First-principles data

Al0.125Ga0.875N/In0.0625Al0.9375N on AlN(0001)
functional: HSE06 + spin-orbit coupling
conduction-band edge of In₀.₀₆₂₅Al₀.₉₃₇₅N above that of Al₀.₁₂₅Ga₀.₈₇₅N: 0.811 eV
computed energy gap of Al₀.₁₂₅Ga₀.₈₇₅N: 3.584 eV
computed energy gap of In₀.₀₆₂₅Al₀.₉₃₇₅N: 4.974 eV

InₓAl₁₋ₓP (x = 0.625)/InₓGa₁₋ₓP (x = 0.6875) heterostructure, pseudomorphic on In₀.₆₈₇₅Ga₀.₃₁₂₅P(001)
functional: HSE06 + spin-orbit coupling
conduction-band edge of In₀.₆₈₇₅Ga₀.₃₁₂₅P above that of In₀.₆₂₅Al₀.₃₇₅P: -0.405 eV
valence-band edge of In₀.₆₂₅Al₀.₃₇₅P above that of In₀.₆₈₇₅Ga₀.₃₁₂₅P: -0.175 eV
computed energy gap of In₀.₆₂₅Al₀.₃₇₅P: 2.213 eV
computed energy gap of In₀.₆₈₇₅Ga₀.₃₁₂₅P: 1.632 eV